Simulation summary

| compound | symmetry | theory | result |
|---|---|---|---|
| In2 Pd9 Ta1 | #123 | DFT-r2SCAN | Bader partial charge averaged over Ta sites 1.65 e; Bader partial charge averaged over Pd sites -0.36 e; Bader partial charge averaged over In sites 0.81 e |
| Ba1 Cu2 Ge1 S3 Se1 | #1 | DFT-r2SCAN | Bader partial charge averaged over Ba sites 1.53 e; Bader partial charge averaged over Cu sites 0.40 e; Bader partial charge averaged over Ge sites 1.31 e; Bader partial charge averaged over Se sites -0.81 e; Bader partial charge averaged over S sites -0.95 e |
| manganese dioxide | #60 | r2SCAN+U | Bader partial charge averaged over Mn sites 2.05 e; Bader partial charge averaged over O sites -1.03 e |
| Ga2 Mg1 Ni1 Pt4 | #123 | DFT-r2SCAN | Bader partial charge averaged over Mg sites 1.64 e; Bader partial charge averaged over Ni sites 0.29 e; Bader partial charge averaged over Pt sites -0.87 e; Bader partial charge averaged over Ga sites 0.77 e |
| Gd2ZnGa3 | Cm | DFT-r2SCAN | Bader partial charge averaged over Gd sites 1.36 e; Bader partial charge averaged over Zn sites -0.49 e; Bader partial charge averaged over Ga sites -0.74 e |
| Ag2 Al5 | #166 | DFT-r2SCAN | Bader partial charge averaged over Ag sites -0.68 e; Bader partial charge averaged over Al sites 0.27 e |
| Al4 Ca2 Ga3 Mg1 | #115 | DFT-r2SCAN | Bader partial charge averaged over Ca sites 1.37 e; Bader partial charge averaged over Mg sites 1.46 e; Bader partial charge averaged over Ga sites -1.96 e; Bader partial charge averaged over Al sites 0.42 e |
| Mn1 Mo1 Sc2 | #99 | DFT-r2SCAN | Bader partial charge averaged over Sc sites 1.01 e; Bader partial charge averaged over Mo sites -1.16 e; Bader partial charge averaged over Mn sites -0.86 e |